First-principles data

orthorhombic YFeO3 (Pnma) by vdW-DF (remark: other calculations of this phase find no net moment) -> net magnetic moment 2.76 μB per formula unit
hexagonal Li5Sr2Al5 (P-6m2, No. 187) by r2SCAN+rVV10 -> net magnetic moment 0.00 μB per formula unit